At the r2SCAN+rVV10 shifted to the HSE06 gap level, RbAuPuSe3 in Cmcm shows a static refractive index n(0) of 3.09, an electronic part of the relative permittivity (ε$_{el}$) of 9.53, an index of refraction at 589 nm of 2.12, an optical birefringence (λ → ∞) of 0.989, a birefringence value (Δn) at λ = 589 nm of 1.299 and a direct optical absorption onset E$_{onset}$ at 1 μm⁻¹ of 0.91 eV.
At the r²SCAN level, HfTiFe$_2$ in P4/mmm shows a hafnium 5d occupation number per atom of 3.2, a hafnium 5d band centre (filled states only, Fermi level at zero) of -2.85 eV, a titanium 3d occupation number per atom of 2.9, a titanium 3d band centre (filled states only, Fermi level at zero) of -2.41 eV, an iron 3d occupation number per atom of 7.0 and an iron 3d band centre (filled states only, Fermi level at zero) of -2.02 eV.
According to GGA-PBEsol, TiHfNiAu in P4mm (at the lattice parameters of TiTaNiAu) has a calculated band-gap energy of 0.00 eV.
At the r²SCAN level, RbCr$_3$S$_5$ in C2/m (300 K) shows a median group velocity of heat-carrying phonons along the direction of lowest thermal conductivity of 1.8 km s⁻¹ and a κ-weighted median phonon lifetime for transport along the least conductive direction of 29 ps.